{"formula": "Nb3CrSb8", "sg": "#6", "xc": "r²SCAN", "unit cell volume [Å³]": 273.4, "number of atoms in the cell": 12}
{"formula": "KCsO", "sg": "#129", "xc": "HSE", "unit cell volume (Z = 2) [Å³]": 169.2}
{"formula": "Hg6TeS5", "sg": "#157", "xc": "r²SCAN", "unit cell volume [Å³]": 331.2, "number of atoms in the cell": 12, "volume per atom [Å³]": 27.60}
{"formula": "Rb6SrS4", "sg": "#186", "xc": "r²SCAN", "unit cell volume (22 atoms) [Å³]": 814.0}
{"formula": "Zn8SeS3Te4", "sg": "#119", "xc": "Stillinger-Weber (force field)", "unit cell volume [Å³]": 786.1, "number of formula units Z": 2, "volume per atom [Å³]": 24.57}
{"formula": "Ga3InO6", "sg": "R3", "xc": "GGA-PBE", "unit cell volume (hexagonal axes, 30 atoms) [Å³]": 325.1, "volume per atom [Å³]": 10.84}
{"formula": "La2CuScS5", "sg": "#62", "xc": "r²SCAN", "unit cell volume (36 atoms) [Å³]": 766.4}
{"formula": "ZrRuAl2", "sg": "#63", "xc": "r²SCAN", "unit cell volume [Å³]": 271.4, "number of formula units Z": 4, "volume per atom [Å³]": 16.96}
{"formula": "KMg3GeAs", "sg": "#129", "xc": "r²SCAN", "unit cell volume (Z = 2) [Å³]": 288.0}
{"formula": "Mn2IrGa", "sg": "#119", "xc": "r²SCAN", "unit cell volume [Å³]": 111.0, "number of atoms in the cell": 8}
{"formula": "Lu2AgO2", "sg": "#139", "xc": "HSE", "unit cell volume (Z = 2) [Å³]": 172.8, "volume per atom [Å³]": 17.28}
{"formula": "Ga4AsPN2", "sg": "#111", "xc": "PET-OMAD-S (machine-learned potential)", "unit cell volume [Å³]": 127.0, "number of atoms in the cell": 8}
{"formula": "Sr2ZrNbO6", "sg": "#123", "xc": "r²SCAN", "unit cell volume (Z = 1) [Å³]": 137.2}
{"formula": "Pb2Sn2MgS5", "sg": "R3m", "xc": "r²SCAN", "unit cell volume (hexagonal axes) [Å³]": 721.0, "number of formula units Z": 3}
{"formula": "H2TaNbO6", "sg": "#148", "xc": "r2SCAN+rVV10", "unit cell volume (hexagonal axes) [Å³]": 266.0, "number of formula units Z": 3}
{"formula": "SnGe4", "sg": "#160", "xc": "SOGGA", "unit cell volume (hexagonal axes) [Å³]": 744.1, "number of atoms in the cell": 30}
{"formula": "ullmannite-type IrSbSe", "sg": "P213", "xc": "r2SCAN+rVV10", "unit cell volume [Å³]": 239.2, "number of atoms in the cell": 12}
{"formula": "BaYPt2", "sg": "P4/mmm", "xc": "r²SCAN", "unit cell volume [Å³]": 97.56, "number of atoms in the cell": 4}
{"formula": "Au2AgGa2", "sg": "#164", "xc": "HISS", "remark": "doubtful: it relaxed to a cell whose proportions differ from the given one's by over 8%", "unit cell volume (Z = 1) [Å³]": 94.09}
{"formula": "YPd6Au5", "sg": "#65", "xc": "r²SCAN", "unit cell volume [Å³]": 402.0, "number of formula units Z": 2}
{"formula": "UPd2Al3", "sg": "#191", "xc": "r2SCAN-L", "remark": "not the ground state", "unit cell volume [Å³]": 107.1, "number of formula units Z": 1, "volume per atom [Å³]": 17.85}
{"formula": "Ca4CeN4", "sg": "#12", "xc": "r²SCAN", "unit cell volume [Å³]": 320.6, "number of formula units Z": 2, "volume per atom [Å³]": 17.81}
{"formula": "Rb3Cd2NiCl9", "sg": "P-3m1", "xc": "r2SCAN+U+rVV10", "unit cell volume [Å³]": 388.6, "number of atoms in the cell": 15, "volume per atom [Å³]": 25.91}
{"formula": "FeCo2NiB4", "sg": "#6", "xc": "PET-OMat-S (machine-learned potential)", "unit cell volume (Z = 1) [Å³]": 62.75}